Simulation summary

r²SCAN with HSE06 band edges predicts that F substituting for O in β-La2WO6 (4a site, fractional coordinates 0.03, 0.94, 0.07, growth limit where the defect forms most readily) (remark: further charges may be stable) has a formation energy with Fermi level in mid gap of -0.97 eV.
r²SCAN with HSE06 band edges gives a vacancy on the B sublattice in monoclinic LaB3O6 (lanthanum metaborate) in C2/c (4e position (0, 0.78, 0.25), grown under conditions most conducive to this defect) (remark: further charges may be stable) a formation energy with Fermi level in mid gap of 0.35 eV.
r²SCAN with HSE06 band edges gives a H interstitial defect in monoclinic Mg2Si2AsP3 in C2 (in the growth regime where the defect forms most readily) a formation energy with Fermi level in mid gap of 1.35 eV.
r²SCAN with HSE06 band edges gives F substituting for S in olivine-type calcium thiosilicate (defect on 8d at 0.17, 0.54, 0.27, under the growth conditions where it forms most easily) a formation energy with Fermi level in mid gap of 1.19 eV.
r²SCAN+rVV10 with HSE06 band edges predicts that N substituting for Se in monoclinic HgZn2Se3 in Cc (4a site, fractional coordinates 0.14, 0.26, 0.87, growth limit where the defect forms most readily) has a formation energy with Fermi level in mid gap of 3.15 eV.
r²SCAN with HSE06 band edges gives a vacancy on the Cd sublattice in tetragonal MgCdSi2As4 in I-4 (in the growth regime where the defect forms most readily) a formation energy with Fermi level in mid gap of 1.30 eV.
r²SCAN with HSE06 band edges predicts that Sr substituting for Ag in tetragonal AgZnVO4 in I-4 (μi fixed by the host's decomposition phases) (remark: further charges may be stable) has a formation energy with Fermi level in mid gap of 1.19 eV.
r²SCAN with HSE06 band edges predicts that S substituting for Cl in hexagonal Ca(OH)Cl (calcium chloride hydroxide) in P6_3mc (in the growth regime where the defect forms most readily) (remark: further charges may be stable) has a formation energy with Fermi level in mid gap of 1.12 eV.
r²SCAN with HSE06 band edges predicts that a H interstitial defect in tetragonal InAlP2 in P-4m2 (in the growth regime where the defect forms most readily) has a formation energy with Fermi level in mid gap of 1.96 eV.
r²SCAN with HSE06 band edges gives a vacancy on the Cu sublattice in monoclinic Cu2CdSnSe3S in Cm (in the growth regime where the defect forms most readily) a formation energy with Fermi level in mid gap of 0.46 eV.
r²SCAN+rVV10 with HSE06 band edges gives F on Se's site in Cu2CdGeTe2Se2 in C2 (in the growth that favours it most) a formation energy with Fermi level in mid gap of 1.53 eV.
r²SCAN with HSE06 band edges gives Bi substituting for Pb in orthorhombic Pb3ZrTi2O9 in Pmm2 (1a site, fractional coordinates 0, 0, 0, growth limit where the defect forms most readily) (remark: further charges may be stable) a formation energy with Fermi level in mid gap of -0.15 eV.